DFT results

Within DFT-r2SCAN, the titanium silicide TiSi3 in Cmcm, orthorhombic is found to have an energy of formation of -0.34 eV per atom.
Within a dielectric-dependent hybrid + SOC, the β-Al0.5In0.5GaO3/β-Ga2O3 heterojunction grown on β-Ga2O3(001) is found to have an electron barrier from the first layer into the second of 0.059 eV, a computed first layer's gap of 4.815 eV and a computed second layer's gap of 5.041 eV.
Within DFT-r2SCAN, intermetallic NiPdAl2 in P4/mmm, tetragonal is found to have a states at the Fermi level per eV per atom of its element (Ni 3d) of 0.51, a states at the Fermi level per eV per atom of its element (Pd 4d) of 0.18 and a states at the Fermi level per eV per atom of its element (Al 3p) of 0.26.
Within r2SCAN+rVV10, a K2PtCl6(100)/t-HfO2(001) stack is found to have a work of separation of 0.258 J/m², a shortest distance across of 2.84 Å and an interface dipole of -1.49 eV.
The (100) facet of Li2GeO3 in Cmc2_1, orthorhombic (top layer Li, then O, from the bulk band edges) was studied in DFT-HSE06, where its surface ionization energy equals 7.39 eV.
Within GW (G0W0 from r2SCAN), hafnon (HfSiO4) is found to have a computed band gap of 8.22 eV. Measurements on HfSiO4 (amorphous) find a band gap of 6.0 eV.
Within r2SCAN+rVV10 with HSE06 band edges, As on Se's site in Mg2P2Se6 in R-3 is found to have a unpaired electrons (charge +1) of 2, a unpaired electrons (charge 0) of 1 and a unpaired electrons (charge -1) of 0.00.
Within DFT-r2SCAN, the nickel indium telluride Ni2InTe in Pbcm, orthorhombic is found to have a computed band gap with spin-orbit coupling of 0.00 eV.
Within DFT-HSE06, a random alloy of MgTe0.889Se0.111 in F-43m, cubic is found to have a computed band gap with spin-orbit coupling of 2.98 eV and a computed gap bowing of 1.55 eV.
Within r2SCAN+rVV10, the lead palladium bromide Pb2PdBr6 in P2_1/c, monoclinic is found to have a volume of 29.1 Å³ per atom.
Within EAM (force field), PtAu3 in C2/m is found to have a lowest optical phonon at the zone centre (negative if imaginary) of 52.91 cm⁻¹.
Within r2SCAN+rVV10, a PtCoO2(11-20)/cubic TaN(100) stack, lattice match 2 is found to have a work of separation of 3.06 J/m², a shortest distance across of 2.04 Å and a contact potential of 1.65 eV.
Within DFT-r2SCAN, a V_Zr (q = 0) center in zirconium silicide ZrSi2 in Pnma, orthorhombic (in the zirconium-rich limit) is found to have a unrelaxed formation energy of 5.14 eV and a change of net moment of 0.0 μB.
cubic Laves phase YRh2 was studied in DFT-r2SCAN, where its mean Bader basin volume (Y) equals 14.6 Å³ and its mean Bader basin volume (Rh) equals 19.1 Å³.
Within r2SCAN+rVV10, the hafnium titanium telluride Hf2TiTe6 in C2/m, monoclinic is found to have a volume of 29.7 Å³ per atom.
Within DFT-HSE06, CaFe2Ti2(PO4)6 in R3, rhombohedral is found to have a computed least direct gap of 1.07 eV.
MoO(P2O7) in Pnma, orthorhombic was studied in DFT-r2SCAN, where its mean Bader charge (Mo) equals 2.95 e, its mean Bader charge (P) equals 3.90 e and its mean Bader charge (O) equals -1.34 e.
Within r2SCAN+rVV10, C6H6Br2O3 in C2/c, monoclinic is found to have a distance to the next valence band of 0.00 eV.
Within r2SCAN+D3(BJ), HfTeHI in R3m (+6.75% shear strain between [1-100] and [0001]) is found to have a computed smallest direct gap of 2.221 eV.
SrGe2 in I41/amd was studied in DFT-HSE06, where its density of states within about 0.2 eV of the Fermi level equals 0.320 states/eV per atom.
Within r2SCAN with HSE06 band edges, a Si_Al center in ZnAlON in Pmc2_1, orthorhombic (in equilibrium with the competing phases the host would decompose into) is found to have a formation energy with Fermi level at valence band top (charge +1) of -1.15 eV and a formation energy with Fermi level at valence band top (charge 0) of 2.25 eV.
Within DFT-r2SCAN, intermetallic LaPt2Sn2 in P2_1/m, monoclinic is found to have a width of hyperbolic range of 0.00 eV and a mean interband ε2 from 800 to 2500 nm of 35.
intermetallic MgZrRuAg in P4mm, tetragonal was studied in DFT-r2SCAN, where its volume equals 18.0 Å³ per atom.
the iridium indium germanide IrInGe in P4/nmm, tetragonal was studied in DFT-r2SCAN, where its plasma frequency equals 6.21 eV, its rms Fermi velocity equals 8.08 ×10⁵ m/s, its resistivity times mean free path equals 10.8 ×10⁻¹⁶ Ω m², its lowest plasma frequency equals 5.42 eV, its highest plasma frequency equals 6.57 eV and its resistivity times mean free path along best axis equals 9.79 ×10⁻¹⁶ Ω m².
the lanthanum ruthenium boride LaRu2B2 in I4/mmm, tetragonal was studied in DFT-r2SCAN, where its nearest neighbours (Ru–B) equals 2.11 Å and its nearest neighbours (La–B) equals 3.09 Å.
the ruthenium cobalt lead oxide RuCoPbO6 in P-31c, trigonal was studied in r2SCAN-L, where its net moment equals 0.13 μB per atom.
the lithium sodium bismuth telluride LiNaBi2Te4 in Imma, orthorhombic (Imma-type order, 62% pairs of dissimilar atoms) was studied in DFT-r2SCAN, where its energy relative to the P2/m order equals 63.33 meV/atom.
Within DFT-r2SCAN, BaTi2F11 in Ima2 is found to have a mean Bader basin volume (Ba) of 24.9 Å³, a mean Bader basin volume (Ti) of 6.7 Å³ and a mean Bader basin volume (F) of 15.6 Å³.
the cadmium gold silicide Cd2Au3Si in R-3m, rhombohedral was studied in DFT-HSE06, where its lowest optical phonon at the zone centre (negative if imaginary) equals -47.68 cm⁻¹.
chalcopyrite CuInSe2 in I-42d, tetragonal was studied in DFT (LDA), where its elastic constant C33 equals 89.4 GPa, its elastic constant C44 equals 34.8 GPa and its elastic constant C66 equals 34.5 GPa.
the strontium hafnium oxide Sr3Hf2O7 in Cmcm, orthorhombic was studied in DFT-HSE06, where its computed least direct gap equals 5.60 eV.
Ba_Hf-W_Hf in baddeleyite-type HfO2 was studied in PBE0 (remark: the host may rearrange around Ba_Hf–W_Hf(+2); the host may rearrange around Ba_Hf–W_Hf(+3)), where its transition level above valence band (+3/+2) equals 0.71 eV.